Computed values

InSiS3 (C2/m), electrons by r2SCAN + spin-orbit coupling => Seebeck coefficient at 900 K (doping 1e+18 per cm³) -697 μV/K, Seebeck coefficient at 900 K (doping 1e+19 per cm³) -500 μV/K, Seebeck coefficient at 900 K (doping 1e+20 per cm³) -308 μV/K, Seebeck coefficient at 900 K (doping 1e+21 per cm³) -153 μV/K
Ba5GaRh2O11 (#62) by DFT-HSE06 => sizes of the largest moments within atomic spheres (Rh) 0.90 μB, sizes of the largest moments within atomic spheres (O) 0.24 μB